- Mg2Au3Ag4 (space group C2/m), neutral Ag vacancy (next to 4 Ag, 4 Au and 4 Mg), 36-atom cell: DFT (PBEsol) average DOS within approximately ±0.4 eV of the Fermi level 0.284 states/eV per atom
- Sr4PtAu (space group P-1): HSE06 hybrid DFT average DOS within approximately ±0.4 eV of the Fermi level 0.582 states/eV per atom
- HfScRu (space group Pmmm), 1 + 1 superlattice: r2SCAN meta-GGA average DOS within approximately ±0.4 eV of the Fermi level 0.756 states/eV per atom
- C4Ta3Zr (space group #166): r2SCAN meta-GGA average DOS within approximately ±0.4 eV of the Fermi level 0.282 states/eV per atom